Calculated properties

| formula | symmetry | method | position of the reflectivity dip [nm] | reflectance at the dip minimum [%] |
|---|---|---|---|---|
| RhAs4 | P21/c | r²SCAN | 660 | 42 |